Computed values

1. In2AuTe [Pmn21]: r2SCAN+rVV10 electronic density of states N(EF) with SO coupling 0.19 per eV per atom
2. IrRu4Ti5 [P4/mmm]: DFT (r2SCAN) electronic density of states N(EF) with SO coupling 0.37 per eV per atom, cohesive energy with SOC 6.26 eV per atom